Computed values

According to DFT-r2SCAN, a neutral hafnium-on-iridium antisite in Hf₂IrAl₃ in R3̄m (24 atoms/cell) has a mean outward shift of the defect site's first shell of neighbours of 0.089 Å and a largest shift of a host atom of 0.090 Å. According to DFT-r2SCAN, a neutral vacancy on the tin sublattice (4-fold site) in Ca₂Rh₄Sn₃Sb in P4̄m2 (30 atoms/cell) has a mean outward shift of the defect site's first shell of neighbours of -0.095 Å and a largest shift of a host atom of 0.115 Å. At the DFT-r2SCAN level, a neutral vacancy on the tantalum sublattice (site 2 of 3) in Ta₁₀Ga₆C in P3̄1m (34 atoms/cell) shows a mean outward shift of the defect site's first shell of neighbours of -0.121 Å and a largest shift of a host atom of 0.149 Å. According to DFT-r2SCAN, a neutral vacancy on the yttrium sublattice in YZrZn₄ in F4̄3m (24 atoms/cell) has a mean outward shift of the defect site's first shell of neighbours of -0.080 Å and a largest shift of a host atom of 0.326 Å. At the r2SCAN+rVV10 level, a neutral vacancy on the selenium sublattice (next to 2 Mn and 1 Sn) in MnSnSe₄ in C2/m (36 atoms/cell) shows a mean outward shift of the defect site's first shell of neighbours of 0.232 Å and a largest shift of a host atom of 0.261 Å. According to DFT-r2SCAN, a neutral vacancy on the selenium sublattice (next to 2 Cd, 1 Hg and 1 Zn) in CdHgZn₂Se₄ in Pm (32 atoms/cell) has a mean outward shift of the defect site's first shell of neighbours of -0.286 Å and a largest shift of a host atom of 1.197 Å. At the DFT-r2SCAN level, a neutral vacancy on the mercury sublattice (next to 1 S and 3 Se) in Hg₂SSe in P3m1 (36 atoms/cell) shows a mean outward shift of the defect site's first shell of neighbours of -0.267 Å and a largest shift of a host atom of 0.300 Å. At the DFT-r2SCAN level, a neutral Ti vacancy (next to 5 Al, 7 Cu and 4 Ti) in TiCuAl in Amm2 (36-atom cell) shows a mean outward shift of the defect site's first shell of neighbours of 0.003 Å and a largest shift of a host atom of 0.094 Å. At the DFT-PBEsol level, a neutral uranium-on-copper antisite in UCu₄Al₈ in I4/mmm (26 atoms/cell) shows a mean outward shift of the defect site's first shell of neighbours of 0.114 Å and a largest shift of a host atom of 0.737 Å. At the DFT-r2SCAN level, a neutral vacancy on the platinum sublattice in YPtPdIn in P3̄m1 (32 atoms/cell) shows a mean outward shift of the defect site's first shell of neighbours of -0.005 Å and a largest shift of a host atom of 0.085 Å. At the DFT-r2SCAN level, a neutral vacancy on the aluminum sublattice (site 3 of 3) in Ga₅Al₃As₄Sb₄ in Cm (32 atoms/cell) shows a mean outward shift of the defect site's first shell of neighbours of -0.156 Å and a largest shift of a host atom of 0.334 Å.